r2SCAN+D3(BJ) gives VTe4 [C2/c] a mean radius of the first coordination shell around the tellurium site of 2.687 Å.